| compound | symmetry | system | method | remark | result |
|---|---|---|---|---|---|
| monoclinic La4N2S | C2/m, monoclinic | - | r2SCAN | - | R(450 nm) 20 %; R(550 nm) 22 %; R(633 nm) 33 %; R(650 nm) 35 % |
| chalcopyrite AgGaTe2 | - | Mg_Ga center | r2SCAN+rVV10 with HSE06 band edges | - | trap level E_t − E_v (0/−1) 0.03 eV |
| Ca4Al6CrO16 | I-4 | - | r2SCAN | without LO-TO splitting | top zone-centre optical mode 957 cm-1 |
| rhombohedral Nb6Zn7 | R-3m, rhombohedral | - | r2SCAN | - | total e–ph coupling constant 0.21; proportion of the total e-ph coupling strength λ carried by the three lowest-lying branches 10 %; superconducting T_c 0.00 K; T_c^aniso 0.00 K; γ (with electron-phonon mass enhancement) 10 mJ/(K² mol of formula units); density of states at the Fermi level for both spins 0.27 per eV per atom |
| triclinic Ge7S3SeTe3 | P1, triclinic | C_Ge center (site 3 of 7), site fraction 1/14 | HSE06 | - | computed widest gap in the density of states around E_F 0.273 eV; computed highest occupied to lowest unoccupied eigenvalue gap 0.273 eV |
| orthorhombic Gd3Ni2Rh2Si4 | Immm, orthorhombic | - | r2SCAN | - | atomic volume 17.5 Å³ per atom |
| rhombohedral La2Pt2Zn15 | R-3m, rhombohedral | - | r2SCAN | - | K_0 95 GPa |
| rhombohedral ScIn3S6 | R3, rhombohedral | electrons | HSE06 with spin–orbit coupling | - | thermopower at 900 K for a doping level of 1e+18 cm⁻³ -526 uV/K; thermopower at 900 K for a doping level of 1e+19 cm⁻³ -335 uV/K; thermopower at 900 K for a doping level of 1e+20 cm⁻³ -180 uV/K; thermopower at 900 K for a doping level of 1e+21 cm⁻³ -87 uV/K |